DFT results

Crystal & Symmetry & Method & net magnetic moment μ [Bohr magnetons per atom] \\
\hline
orthorhombic FeSi2Ti & Pbam & DFT-r2SCAN & 0.00 \\
Ce2CuIn8 & P4/mmm & DFT-r2SCAN & 0.00 \\